First-principles data

Calculations on InAlN2 in Cmmm with r2SCAN+D3(BJ) yield a volume of the unit cell of 212.2 Å³, a number of formula units Z of 4 and a volume per atom of 13.26 Å³.
Calculations on YScSi2O7 in C2 with PBEsol yield a volume of the unit cell of 266.8 Å³ and a number of formula units Z of 2.